compound & space group & system & theory & remark & result \\
\hline
rhombohedral Fe$_{3}$Si$_{2}$ & R$\bar{3}$m & -2.25% equibiaxial strain in (0001), other strain components zero & PBEsol & - & near-Fermi-level density of states (DOS, window half-width ≈ 0.2 eV) 0.730 states/eV per atom; spin polarisation near the Fermi level -45.42 %; maximum site-projected spin moment 1.527 μB; half-trace of the in-plane stress tensor (compression negative) -14.00 GPa \\
InGaPSb & R3m & +2.4% uniaxial strain along [0001] & PBEsol & - & near-Fermi-level density of states (DOS, window half-width ≈ 0.2 eV) 0.102 states/eV per atom; strain-induced change in total energy 4.584 meV/atom; σ (uniaxial, tension positive) 2.198 GPa \\
orthorhombic Co$_{5}$Ni$_{3}$Cu$_{2}$ & Amm2 & - & PBEsol & - & near-Fermi-level density of states (DOS, window half-width ≈ 0.2 eV) 1.065 states/eV per atom; spin polarisation near the Fermi level -69.69 %; maximum site-projected spin moment 1.719 μB \\
tetragonal CdNiSnSe$_{4}$ & I$\bar{4}$ & - & r2SCAN & not the ground state; doubtful: the run may have ended in a false, metastable or unconverged electronic or spin state & near-Fermi-level density of states (DOS, window half-width ≈ 0.2 eV) 0.532 states/eV per atom; spin polarisation near the Fermi level -99.80 % \\